DFT results

PbKCsF₆ (space group P312) by PBEsol => cell volume V (9 atoms) 212.4 Å³